With rev-vdW-DF2, we obtain for HfCuSi$_{2}$ [P4/nmm] (remark: doubtful: it includes the strain energy of another functional's geometry) a ΔH$_{f}$ of -0.5 eV atom⁻¹.
With r²SCAN, we obtain for LiCuP$_{3}$O$_{9}$ [P2$_{1}$2$_{1}$2$_{1}$] a ΔH$_{f}$ of -2.2 eV atom⁻¹.
Calculations on BaCd$_{2}$AgSi [I4mm] with WC yield a ΔH$_{f}$ of -0.3 eV atom⁻¹.
With r²SCAN, we obtain for Zr$_{4}$CoCu [P4/mmm] a ΔH$_{f}$ of -0.2 eV atom⁻¹.
Calculations on CsBBr4 [Cmcm] with r2SCAN+rVV10 yield a ΔH$_{f}$ of -1.1 eV atom⁻¹.
With HSE06, we obtain for HgMg$_{4}$STe$_{4}$ [R3m] a ΔH$_{f}$ of -0.9 eV atom⁻¹.
Calculations on PdSi$_{2}$ [Fm$\bar{3}$m] with HSE06 yield a ΔH$_{f}$ of -0.2 eV atom⁻¹.
With r²SCAN, we obtain for Ni$_{8}$Zn [I4/mmm] a ΔH$_{f}$ of 0.0 eV atom⁻¹.
Calculations on NaPtF$_{5}$ [C2/c] with r²SCAN yield a ΔH$_{f}$ of -2.0 eV atom⁻¹.
Calculations on In3S4 [R-3m] with SCAN+rVV10 yield a ΔH$_{f}$ of -0.7 eV atom⁻¹.
Calculations on La$_{8}$Co$_{2}$Rh$_{3}$ [C2/m] with r²SCAN yield a ΔH$_{f}$ of -0.4 eV atom⁻¹.
With r²SCAN, we obtain for Sr$_{2}$MoOS$_{3}$ [P4/mmm] a ΔH$_{f}$ of -1.8 eV atom⁻¹.
Calculations on K$_{2}$CeTeO$_{6}$ [Fm$\bar{3}$m] with r²SCAN yield a ΔH$_{f}$ of -2.2 eV atom⁻¹.
With r²SCAN, we obtain for WMo$_{2}$N [P2$_{1}$/m] a ΔH$_{f}$ of -0.2 eV atom⁻¹.
Calculations on Ta$_{3}$V [Pmm2] with r²SCAN yield a ΔH$_{f}$ of 0.0 eV atom⁻¹.
Calculations on Mg$_{4}$TiAu$_{5}$ [Pmmm] with r²SCAN yield a ΔH$_{f}$ of -0.6 eV atom⁻¹.
With r²SCAN, we obtain for TaMoC2 [P-6m2] (3 + 3 superlattice) a ΔH$_{f}$ of -0.2 eV atom⁻¹.
Calculations on NbRu$_{5}$ [Cmmm] with r²SCAN yield a ΔH$_{f}$ of -0.1 eV atom⁻¹.
Calculations on LiCaH [P4/nmm] with r²SCAN yield a ΔH$_{f}$ of -0.3 eV atom⁻¹.
Calculations on Li2WS4 [I-42m] with optPBE-vdW yield a ΔH$_{f}$ of -1.0 eV atom⁻¹.
Calculations on ThPb$_{3}$ [Pm$\bar{3}$m] with r²SCAN yield a ΔH$_{f}$ of -0.3 eV atom⁻¹.
Calculations on Cr$_{3}$CoRh$_{4}$ [I4/mmm] with r²SCAN yield a ΔH$_{f}$ of -0.1 eV atom⁻¹.
Calculations on ScAlN2 [C2/m] with PET-OMAD-S (machine-learned potential) yield a ΔH$_{f}$ of -1.6 eV atom⁻¹.
Calculations on Ni2Cu3Au2 [C2/m] with r²SCAN yield a ΔH$_{f}$ of 0.0 eV atom⁻¹.